DFT-LDA predicts that the (101) surface of CaLaCo4As4 (space group P4/mmm) (14.8 Å film) has a density of states within about 0.2 eV of the Fermi level of 0.657 states/eV per atom, a spin polarisation near the Fermi level of 7.72 % and a largest spin moment on one atom of 0.754 μB.

HSE gives monoclinic Pt$_{2}$Sn$_{3}$ (space group #11) (under biaxial strain of +3% in the (010) plane) a density of states within about 0.2 eV of the Fermi level of 0.275 states/eV per atom.

GGA-PBEsol predicts that cubic Cr$_{3}$Al (space group #225) (remark: doubtful) has a density of states within about 0.2 eV of the Fermi level of 0.531 states/eV per atom, a mean Fermi velocity of 1.819 10⁵ m/s, a spin polarisation near the Fermi level of -18.02 % and a largest spin moment on one atom of 1.909 μB.

HSE predicts that cubic MgSc$_{2}$Ag (space group #225) has a density of states within about 0.2 eV of the Fermi level of 0.591 states/eV per atom, a mean Fermi velocity of 5.374 10⁵ m/s, a shear modulus (Hill average) of 37.15 GPa, a Young's modulus (Hill average) of 93.75 GPa, an elastic constant C11 of 92.19 GPa and an elastic constant C12 of 52.34 GPa.

rev-vdW-DF2 predicts that orthorhombic Ta$_{3}$Ru$_{4}$Cu (space group #47) (+4.5% [001] uniaxial strain, lateral dimensions fixed) has a density of states within about 0.2 eV of the Fermi level of 0.352 states/eV per atom.

DFT-LDA predicts that tetragonal Y$_{4}$AgZn (space group #123) has a density of states within about 0.2 eV of the Fermi level of 1.377 states/eV per atom.

r2SCAN+SOC gives PtPd2Ge4 (space group R-3m) a density of states within about 0.2 eV of the Fermi level of 0.337 states/eV per atom.

HSE predicts that W5Ta (space group P4/mmm) has a density of states within about 0.2 eV of the Fermi level of 0.249 states/eV per atom.